Compound & Space group & Method & Field gradient Vzz (Sr) [×10²¹ V/m²] & Field gradient's asymmetry (Sr) & Quadrupole coupling size (Sr) [MHz] & Highest NQR line (Sr) [MHz] & Field gradient Vzz (Mg) [×10²¹ V/m²] & Field gradient's asymmetry (Mg) \\
\hline
cubic Sr$_4$Mg$_6$F$_{19}$ & I23, No. 197 & r²SCAN & 2.02 & 0.00 & 14.9 & 2.48 & 0.84 & 0.30 \\